First-principles data

We ran BEEF-vdW on triclinic AsS$_5$F [P1] (remark: doubtful: it relaxed to a cell whose proportions differ from the given one's by over 8%) and found that its cell volume V (7 atoms) is 188.5 Å³. We ran vdW-DF-C09 on cubic LiCaCoH$_6$ [F-43m] and found that its cell volume (Z = 4) is 298.8 Å³. We ran LDA on tetragonal MnPdCuGe$_2$ [I-4m2] and found that its unit cell volume is 147.4 Å³, its number of formula units Z is 2 and its volume per atom is 14.74 Å³. When ZnO is calculated with GGA-PBEsol, the volume of the unit cell (Z = 2) is 47.43 Å³ and the volume per atom is 11.86 Å³. When tetragonal RbAuSe$_2$ [P4/mbm] is calculated with r2SCAN+rVV10, the unit cell volume is 231.4 Å³ and the number of atoms in the cell is 8. When triclinic Ag$_{15}$Cd$_8$MoSi$_8$Te$_8$Se$_{24}$ [P1] is calculated with r2SCAN+rVV10, the cell volume is 1688 Å³ and the number of formula units Z is 1. When NaSr2CsCl6 [R3] is calculated with r²SCAN, the conventional cell volume (hexagonal axes) is 992.9 Å³, the number of formula units Z is 3 and the volume per atom is 33.10 Å³. We ran PET-OMat-S (machine-learned potential) on monoclinic GaAl$_5$PSb$_4$As [Pm] and found that its cell volume is 327.0 Å³, its number of formula units Z is 1 and its volume per atom is 27.25 Å³. When monoclinic HfZrNb$_2$O$_8$ [Pm] is calculated with GGA-PBE, the unit cell volume is 135.7 Å³ and the number of formula units Z is 1. When orthorhombic Al$_2$GaAs$_3$ [Imm2] is calculated with GGA-PBEsol, the unit cell volume (Z = 2) is 274.3 Å³ and the volume per atom is 22.86 Å³. When rhombohedral Ba$_2$Ir$_3$Pt [R-3m] is calculated with SevenNet-0 (machine-learned potential), the unit-cell volume (hexagonal axes) is 378.0 Å³ and the number of formula units Z is 3. When rhombohedral MgIn$_2$SiO$_6$ [R-3] is calculated with r2SCAN+rVV10, the unit-cell volume (hexagonal axes, Z = 3) is 303.0 Å³ and the volume per atom is 10.10 Å³. When rhombohedral Zn$_2$SeTe [R3m] is calculated with PET-MAD-S 1.6+D3(BJ) (machine-learned potential), the unit cell volume (hexagonal axes) is 301.4 Å³, the number of atoms in the cell is 12 and the volume per atom is 25.11 Å³. We ran MACE-MPA-0 (machine-learned potential) on ordered CdS₀.₂₅Se₀.₂₅Te₀.₅ [No. 121] and found that its cell volume (16 atoms) is 514.0 Å³. We ran r2SCAN+rVV10 on hexagonal NiCd$_2$In [P6$_3$/mmc] and found that its unit-cell volume (8 atoms) is 147.2 Å³. When ordered Cs₀.₅Rb₀.₅Sb₂S₄ [No. 1] is calculated with PET-MAD-S 1.6+D3(BJ) (machine-learned potential) (remark: doubtful: it relaxed to a cell whose proportions differ from the given one's by over 8%), the cell volume is 385.7 Å³, the number of atoms in the cell is 14 and the volume per atom is 27.55 Å³. We ran PET-MAD-S 1.6 (machine-learned potential) on cubic Ca$_2$ZrHfO$_6$ [Fm-3m] and found that its cell volume is 548.1 Å³ and its number of formula units Z is 4. When tetragonal Pb$_2$RuNbO$_6$ [P4/mbm] is calculated with GGA-PBE, the volume of the unit cell is 263.7 Å³ and the number of atoms in the cell is 20. When tetragonal Mg$_2$Zn$_3$SeS$_4$ [I-4m2] is calculated with r²SCAN, the unit cell volume (20 atoms) is 427.2 Å³. When hexagonal Sc$_2$Zn$_6$Sn$_3$ [P-62m] is calculated with r²SCAN, the unit cell volume (Z = 1) is 213.2 Å³ and the volume per atom is 19.38 Å³. When tetragonal SrSnBi$_2$ [P4/mmm] is calculated with r2SCAN+rVV10, the conventional cell volume is 122.3 Å³ and the number of formula units Z is 1. We ran r²SCAN on LiBaIrH₆ [F-43m] and found that its cell volume V is 454.3 Å³ and its number of formula units Z is 4. We ran GGA-PBE on ScGaAl2Sb4 [Cm] and found that its volume of the conventional unit cell (Z = 2) is 508.9 Å³. When MoW3O12 [P4] is calculated with GGA-PBEsol, the cell volume V (16 atoms) is 216.2 Å³. We ran MS-PBEl on vacancy-ordered double perovskite Cs2HfBr6 [Fm-3m] and found that its cell volume V (36 atoms) is 1516 Å³. We ran r2SCAN+U on monoclinic FePdF$_6$ [C2/c] and found that its cell volume is 581.4 Å³ and its number of formula units Z is 4. When tetragonal Si$_2$GeC [P-4m2] is calculated with PET-OMAD-S (machine-learned potential), the unit cell volume is 59.88 Å³ and the number of atoms in the cell is 4. When rhombohedral Zn$_2$SnSiO$_6$ [R3] is calculated with HISS, the unit-cell volume (hexagonal axes) is 287.9 Å³ and the number of formula units Z is 3. When trigonal CaZn$_2$AsBi [P3m1] is calculated with PET-OMAD-S (machine-learned potential), the volume of the conventional unit cell (5 atoms) is 117.2 Å³. When triclinic Ce$_6$NiBr$_{10}$ [P-1] is calculated with r2SCAN+rVV10, the volume of the conventional unit cell is 576.5 Å³, the number of atoms in the cell is 17 and the volume per atom is 33.91 Å³. When monoclinic Ta$_{10}$MoW [C2/m] is calculated with r2SCAN+D3(BJ)-ATM+SOC, the cell volume V (24 atoms) is 419.1 Å³. When cubic WAu [Pm-3m] is calculated with GGA-PBEsol, the unit cell volume is 32.52 Å³ and the number of formula units Z is 1.